First-principles data

compound  space group  functional  remark  result
tetragonal CsLa₂I₄Cl  I4/mcm, tetragonal  HSE06+D3  -  magnetic moment 0.00 μB/formula unit
monoclinic Ag₂HgSiSe₂S₂  C2, monoclinic  r²SCAN  -  magnetic moment 0.00 μB/formula unit
rhombohedral Mn₂FeAsO₆  R3, rhombohedral  PBE0  -  net magnetic moment 5.0 μB per formula unit
monoclinic Pt₂Cu₄Zn  C2/m, monoclinic  r²SCAN  -  net magnetic moment 0.00 μB per formula unit
L12 Ni₃Mn  Pm3̄m, cubic  HISS  -  total spin moment 5.8 μB per formula unit
monoclinic GeH₂Br₂  C2/c, monoclinic  rev-vdW-DF2  -  magnetic moment 0.00 μB per formula unit
Sb3Te2S2  C2/m  r²SCAN+rVV10  -  total spin moment 0.00 μB/formula unit
trigonal CaMn₂SbBi  P3m1, trigonal  GGA-PBEsol  -  net magnetisation 0.01 μB per formula unit
Li4CdGe2Te2Se5  Cc  r²SCAN+rVV10  -  magnetic moment 0.00 μB per formula unit
monoclinic K₂MgSnO₄  Pc, monoclinic  HSE06  -  M_tot per f.u. 0.00 Bohr magnetons
tetragonal Ho₂SbO₂  I4/mmm, tetragonal  r²SCAN  other calculations of this phase find no net moment  net magnetic moment 7.79 μB per formula unit
CoGe  Pm-3m  GGA-PBEsol  -  total magnetic moment per formula unit 0.69 μB
trigonal Co₂Be₇Si₂  P3m1, trigonal  GGA-PBE  -  total spin moment per formula unit 0.00 μB
Ni7Cu  Fm-3m  HSE06  -  total magnetic moment 5.33 μB/formula unit
KCoN  P42/mmc  r²SCAN  -  magnetic moment per formula unit 0.00 μB
orthorhombic ThV₄O₁₂  Pbcn, orthorhombic  r²SCAN  -  net magnetisation 0.00 μB per formula unit